{"compound": "V2Nb5TaC4", "space_group": "Pm", "system": "neutral missing vanadium atom (Va_V) (site 1 of 2), periodic cell with 24 atoms", "method": "HSE03", "DOS within ~0.4 eV of EF [states/eV per atom]": 0.420}
{"compound": "Ga3Al3Ag8", "space_group": "Pm", "method": "GGA-PBEsol", "DOS within ~0.4 eV of EF [states/eV per atom]": 0.287, "ΔH_mix relative to Ag4Al3 (R3m) and Ag4Ga3 (R3m) [meV per atom]": 0.240}
{"compound": "NbNiTe5", "space_group": "Cmcm", "method": "BEEF-vdW", "DOS within ~0.4 eV of EF [states/eV per atom]": 0.361}
{"compound": "Al4AgCo2Ir", "space_group": "C2/m", "system": "C2/m ordered phase", "method": "HSE06 hybrid DFT", "DOS within ~0.4 eV of EF [states/eV per atom]": 0.280}
{"compound": "Al2InTiN4", "space_group": "Pm", "method": "mBEEF", "DOS within ~0.4 eV of EF [states/eV per atom]": 0.267, "degree of spin polarisation around EF [%]": 58.76, "highest spin moment of any atom [Bohr magnetons]": 0.568}
{"compound": "CoIrTiSc", "space_group": "F-43m", "system": "neutral missing Ir atom (V_Ir), periodic cell with 32 atoms", "method": "GAM", "DOS within ~0.4 eV of EF [states/eV per atom]": 0.623, "degree of spin polarisation around EF [%]": 30.69, "net spin magnetic moment per cell [Bohr magnetons]": 5.169, "highest spin moment of any atom [Bohr magnetons]": 1.297}
{"compound": "Ti2WMoS2Se6", "space_group": "Pmm2", "system": "+2% biaxial strain in the (010) plane", "method": "r2SCAN meta-GGA", "DOS within ~0.4 eV of EF [states/eV per atom]": 0.502}
{"compound": "MnFe8Pt2Pd", "space_group": "Amm2", "system": "+6.75% shear strain between [001] and [010]", "method": "GGA-PBEsol", "remark": "not the ground state; doubtful: the cells may differ in a second way, such as a distortion that only some of them made, so their differences needn't come from the stated change", "DOS within ~0.4 eV of EF [states/eV per atom]": 1.181}
{"compound": "Ca5Zn3", "space_group": "Fmmm", "system": "Ga substituting for Zn (site 2 of 3), 1 in 12", "method": "HSEsol+SOC", "DOS within ~0.4 eV of EF [states/eV per atom]": 0.669}
{"compound": "D022 NbPd3", "space_group": "I4/mmm", "method": "optB88-vdW", "DOS within ~0.4 eV of EF [states/eV per atom]": 0.515}
{"compound": "Hf2NbSiC4", "space_group": "Pmc21", "system": "neutral Si vacancy, 32-atom cell", "method": "SCAN", "DOS within ~0.4 eV of EF [states/eV per atom]": 0.222}
{"compound": "Pd6Au5Al", "space_group": "Immm", "system": "neutral Au vacancy (site 2 of 3), 24-atom cell", "method": "optPBE-vdW", "DOS within ~0.4 eV of EF [states/eV per atom]": 0.481}
{"compound": "Pt3TaMg2", "space_group": "P4/mmm", "system": "Mg-site Zn (Zn_Mg), 1 of 8 replaced", "method": "DFT-LDA", "DOS within ~0.4 eV of EF [states/eV per atom]": 0.400}
{"compound": "Al6Zn6ScY2", "space_group": "Fmmm", "method": "r2SCAN meta-GGA", "DOS within ~0.4 eV of EF [states/eV per atom]": 0.261, "shear modulus (VRH average) [GPa]": 57.51, "Young's modulus (Voigt–Reuss–Hill average) [GPa]": 142.2, "Voigt-Reuss-Hill Poisson ratio ν_VRH": 0.237, "longitudinal wave speed cL in a polycrystal [km s⁻¹]": 5.871, "polycrystalline shear wave velocity [km s⁻¹]": 3.448}
{"compound": "CuBa2O3", "space_group": "Immm", "system": "Cu-site Co (Co_Cu), 1 of 5 replaced", "method": "HSE06 hybrid DFT", "DOS within ~0.4 eV of EF [states/eV per atom]": 0.075, "degree of spin polarisation around EF [%]": 100, "net spin magnetic moment per cell [Bohr magnetons]": 3, "highest spin moment of any atom [Bohr magnetons]": 1.879}
{"compound": "epsilon-FeSi-type nickel monosilicide", "system": "Ni-site Li (Li_Ni), 1 of 16 replaced", "method": "HSEsol", "DOS within ~0.4 eV of EF [states/eV per atom]": 0.261}
{"compound": "Bi3Sn2Au6Sb", "space_group": "Amm2", "method": "vdW-DF2", "DOS within ~0.4 eV of EF [states/eV per atom]": 0.432}
{"compound": "NbPdSi", "space_group": "Pnma", "method": "r²SCAN+D3(BJ)-ATM", "DOS within ~0.4 eV of EF [states/eV per atom]": 0.523}
{"compound": "MgPdGa", "space_group": "P-6m2", "system": "neutral Pd vacancy, 36-atom cell", "method": "rev-vdW-DF2", "DOS within ~0.4 eV of EF [states/eV per atom]": 0.326}
{"compound": "AgPdSc2", "space_group": "Fm-3m", "system": "neutral missing Pd atom (V_Pd), periodic cell with 32 atoms", "method": "GGA-PBEsol", "DOS within ~0.4 eV of EF [states/eV per atom]": 0.886}
{"compound": "Pt3Ti5", "space_group": "Cmmm", "method": "GGA-PBEsol", "DOS within ~0.4 eV of EF [states/eV per atom]": 1.272}
{"compound": "TaMoRh3Co3", "space_group": "P-6m2", "system": "neutral H interstitial, 24-atom cell", "method": "r2SCAN meta-GGA", "remark": "doubtful: the result may have an error that comes from the set-up or the analysis", "DOS within ~0.4 eV of EF [states/eV per atom]": 0.621}
{"compound": "Pd2MoTi3", "space_group": "P-3m1", "system": "under an applied pressure of 8 GPa", "method": "BEEF-vdW", "DOS within ~0.4 eV of EF [states/eV per atom]": 1.011}
{"compound": "L21 GaCo2Fe", "system": "Ga-site Ir (Ir_Ga), 1 of 8 replaced", "method": "optPBE-vdW", "DOS within ~0.4 eV of EF [states/eV per atom]": 0.642, "degree of spin polarisation around EF [%]": -30.77, "net spin magnetic moment per cell [Bohr magnetons]": 42.57, "highest spin moment of any atom [Bohr magnetons]": 2.737}